Calculations on LiBr(100) on a Bi2TeO5(100) substrate with r2SCAN+rVV10 yield a work of separation of 0.443 J/m², a shortest distance across of 1.99 Å and an interface dipole of 0.970 eV.

Calculations on Ta2Ni(211) on a tetragonal BaTiO3(210) substrate with r2SCAN+rVV10 (remark: this method failed a lab check: work of separation) yield a work of separation of 2.36 J/m².

With r2SCAN+rVV10, we obtain for Fd-3m LuRh2(111) on P42/mnm TiO2(101) (remark: this method failed a lab check: work of separation) a work of separation of 3.70 J/m².

With r2SCAN+rVV10, we obtain for ZrSi2(010) on a Ba3In2O6(001) substrate (remark: this method failed a lab check: work of separation) a work of separation of 1.73 J/m².